| Crystal | Symmetry | Functional | Remark | Total spin moment [μB per formula unit] |
|---|---|---|---|---|
| LiPt$_{2}$Zn | R3m | r²SCAN | - | 0.00 |
| Hf$_{4}$MoN$_{4}$ | I4/m | r2SCAN+rVV10 | - | 0.00 |
| SrFe$_{2}$O$_{5}$ | C2/m | r2SCAN+U | the magnetic order is undecided | 0.00 |
| Co$_{5}$Al$_{4}$ | I4/mmm | GGA-PBEsol | - | 2.64 |